Ti4InSnC2 (space group No. 187) / r²SCAN+SOC / V/N: 15 Å3/atom
Mn2NiPd5 (space group No. 139) / r2SCAN meta-GGA / V/N: 14 Å3/atom
Ni2PdTe3 (space group P21/m) / r²SCAN+rVV10 / V/N: 21 Å3/atom
ordered Ge0.5Si0.5S2 (space group No. 82) / PET-OMat-S (machine-learned potential) / V/N: 24 Å3/atom